r²SCANh gives Be₂MgH₆ (C2/c) (remark: the crystal is unstable) a H₂ release energy of 0.21 eV per molecule.